DFT results

MnPtO3 (R3c) by r²SCAN+U → unit-cell volume (hexagonal axes) 332.7 Å³, number of atoms in the cell 30